HSE06+SOC predicts that MgS/Hg0.1875Mg0.8125S on ZnSe(001) has a conduction band lineup (Hg$_{0.1875}$Mg$_{0.8125}$S measured from MgS) of -0.844 eV, a valence band lineup (MgS measured from Hg$_{0.1875}$Mg$_{0.8125}$S) of -0.502 eV, a calculated band gap of MgS of 4.539 eV and a calculated band gap of Hg$_{0.1875}$Mg$_{0.8125}$S of 3.194 eV.
HSE06+SOC predicts that the InGaAs (6.25% In)/aluminum phosphide heterojunction, (110) orientation, at the in-plane lattice constant of GaAs$_{0.1875}$P$_{0.8125}$ has a conduction band lineup (AlP measured from In$_{0.0625}$Ga$_{0.9375}$As) of -0.301 eV, a valence band lineup (In$_{0.0625}$Ga$_{0.9375}$As measured from AlP) of 1.39 eV, a calculated band gap of In$_{0.0625}$Ga$_{0.9375}$As of 1.15 eV and a calculated band gap of AlP of 2.24 eV.
HSE06+SOC gives the GaAsSb (43.75% Sb)/InAlAs (31.25% In) heterojunction, (001) orientation, at the in-plane lattice constant of AlAs$_{0.75}$Sb$_{0.25}$ a conduction band lineup (In$_{0.3125}$Al$_{0.6875}$As measured from GaAs$_{0.5625}$Sb$_{0.4375}$) of 0.307 eV, a valence band lineup (GaAs$_{0.5625}$Sb$_{0.4375}$ measured from In$_{0.3125}$Al$_{0.6875}$As) of 0.784 eV, a calculated band gap of GaAs$_{0.5625}$Sb$_{0.4375}$ of 0.796 eV and a calculated band gap of In$_{0.3125}$Al$_{0.6875}$As of 1.89 eV.
a dielectric-dependent hybrid+SOC gives the La$_{0.5}$Y$_{0.5}$InO$_3$/strontium zirconate heterojunction, (001) orientation, at the in-plane lattice constant of SrZrO$_3$ (remark: this method failed a lab check: barrier for electrons) a conduction band lineup (SrZrO$_3$ measured from La$_{0.5}$Y$_{0.5}$InO$_3$) of 0.589 eV.